Simulation summary

* Ta2NbPd3 [Pmma]: r²SCAN unit cell volume (Z = 2) 192.8 Å³, volume per atom 16.07 Å³
* fcc Fe: CHGNet 0.3.0 (machine-learned potential) (remark: not the ground state) unit cell volume 42.71 Å³, number of atoms in the cell 4
* GaPd2RhSc4 [R-3m]: GGA-PBEsol unit cell volume (hexagonal axes) 417.8 Å³, number of atoms in the cell 24
* AgSbSeTe [P3m1]: r²SCAN+rVV10 unit cell volume (4 atoms) 113.6 Å³